Crystal  Symmetry  Case  Functional  Remark  Result
SrCaCuO3  Imm2  -  r²SCAN  -  hole effective mass along the b axis 0.28 m_e; hole effective mass along the c axis 4.6 m_e; m*h,a 44 m_e
RbFeRu2O8  C2/m  -  r2SCAN+U  -  Rb 4p orbital occupancy per atom 6.0; occupied Rb 4p band center relative to the valence band maximum -10.19 eV; Fe 3d orbital occupancy per atom 5.7; occupied Fe 3d band center relative to the valence band maximum -6.57 eV; Ru 4d orbital occupancy per atom 5.4; occupied Ru 4d band center relative to the valence band maximum -6.01 eV
SrBAsO5 (strontium boroarsenate)  P3121  -  r²SCAN  -  bulk/shear modulus ratio 1.74; longitudinal sound velocity 6.21 km/s; transverse sound velocity 3.55 km/s; mean sound velocity vm 3.94 km/s; Debye temperature TD 506 K; minimum lattice thermal conductivity κ_min 1.4 W/mK
Sc3Ni4Si4  Immm  (121)-oriented surface, terminated by Ni over Si  r²SCAN  -  work function 4.2 eV
NaBiGeS3  P21/m  -  r2SCAN shifted to the HSE06 gap + spin-orbit coupling  -  static refractive index n(0) 2.99; electronic dielectric constant 8.95; refractive index at 589 nm 3.54; Δn(λ → ∞) 0.590; Δn(589 nm) 1.129; optical absorption edge at 1 μm⁻¹ (direct transitions only) 1.58 eV
NiAlTeO6  P42nm  -  r2SCAN+U shifted to the HSE06 gap  -  static refractive index n(0) 2.25; electronic dielectric constant 5.05; refractive index at 589 nm 2.54; Δn(λ → ∞) 0.311; Δn(589 nm) 0.375; optical absorption edge at 1 μm⁻¹ (direct transitions only) 2.20 eV
La5Ta2O12  C2/m  -  r²SCAN  -  mean on-site interatomic force constant (IFC) for La 195 N/m; mean on-site interatomic force constant (IFC) for Ta 421 N/m; mean on-site interatomic force constant (IFC) for O 156 N/m
SrYBi2  R-3m  -  r2SCAN+rVV10  -  electronic density of states N(EF) with SO coupling 0.51 per eV per atom
cubic yttrium(III) oxide  -  H_i–V_O pair  r²SCAN  the atom fills the vacancy  Eb (energy released on pairing) for (V_O–H_i)[+] formed from V_O[2+] + H_i[−] 2.61 eV
SrCaPb2O6  Pmc21  -  GGA-PBEsol  doubtful  static relative permittivity 44
FeIr2Rh  I4/mmm  -  HSE  doubtful: it includes the strain energy of another functional's geometry  formation enthalpy -0.2 eV/atom
C5H4CuNS  C2/c  -  HSE  -  theoretical electronic band gap 2.8 eV
Sc2MgGa2  P4/mbm  -  r²SCAN  -  superconducting energy gap 0.058 meV; λL 67 nm; ξ 980 nm; electronic heat capacity coefficient renormalised by electron-phonon coupling 10 mJ/(K² mol of formula units); Fermi-level density of states g(EF) summed over spin 0.63 per eV per atom; unscreened plasma energy ħω_pl 3.5 eV
Ca3Rh6Si5  Pmmn  -  r²SCAN  -  plasma energy ħω_p 3.02 eV; rms electron group velocity at EF 4.31 ×10⁵ m/s; product of resistivity and mean free path 24.6 ×10⁻¹⁶ Ω m²; ωp,min 1.66 eV; max. plasma freq. 4.22 eV; best-axis ρλ 13.2 ×10⁻¹⁶ Ω m²
tetragonal strontium acetylide  -  under biaxial strain of +2.4% in the (110) plane, other dimensions fixed  HSE  -  average nearest-neighbor distance ⟨dNN⟩ 1.787 Å; smallest first-neighbour distance of carbon 1.255 Å; longest C bond length in the first coordination shell 1.255 Å
CsHg2InBr8  P-1  -  r2SCAN+rVV10  -  EFG Vzz (Cs) -1.90 ×10²¹ V/m²; ηQ(Cs) 0.33; magnitude of e²qQ/h at the Cs site 0.158 MHz; maximum cesium nuclear quadrupole resonance (NQR) frequency 0.033 MHz; EFG Vzz (In) -17.1 ×10²¹ V/m²; ηQ(In) 0.08